DFT results

Formula	Symmetry	Case	Theory	Result
Pd7Ni5	-	(100) film, about 11 Å thick, with Co for the outermost Ni	DFT (PBEsol)	average nearest-neighbour interatomic distance 2.524 Å; thickness t measured between outermost atomic centres 9.293 Å; d$_{NN}$ between a substituted site and the rest of the film 2.402 Å
Cs3TaO4	I-42m	(100) surface, 6.1 Å film	HSE06 hybrid DFT	average nearest-neighbour interatomic distance 2.261 Å; slab thickness d between the centres of the outermost atoms 5.532 Å; minimum interatomic distance 1.849 Å
Ba3Lu4O9	R3	+0.75% shear strain between [1-100] and [0001]	r2SCAN meta-GGA	average nearest-neighbour interatomic distance 2.268 Å; d$_{min}$(O–first shell) 2.158 Å; longest O bond length in the first coordination shell 2.362 Å
rocksalt BiLu	-	-1.5% uniaxial strain along [001], other dimensions held	DFT (PBEsol)	average nearest-neighbour interatomic distance 3.020 Å; d$_{min}$(Lu–first shell) 3.020 Å; longest Lu bond length in the first coordination shell 3.066 Å
rhombohedral perovskite AlLaO$_3$	-	+3.6% shear strain between [1-100] and [11-20]	HSE06 hybrid DFT	average nearest-neighbour interatomic distance 2.012 Å; d$_{min}$(La–first shell) 2.476 Å; longest La bond length in the first coordination shell 2.966 Å
CaCd2Al2Se6	P1	on the lattice of CaMg2Al2Se6	r2SCAN meta-GGA	average nearest-neighbour interatomic distance 2.462 Å; mean Cd-site bond distance (CN = 4) 2.627 Å
NbSnAs	P4/nmm	on the lattice of NbGeAs	r2SCAN meta-GGA	average nearest-neighbour interatomic distance 2.597 Å; mean Sn-site bond distance (CN = 8) 2.686 Å
(001)-oriented Br$_2$Yb surface	Pbcn	10.8 Å film	HSE06 hybrid DFT	average nearest-neighbour interatomic distance 2.884 Å; slab thickness d between the centres of the outermost atoms 9.939 Å; minimum interatomic distance 2.843 Å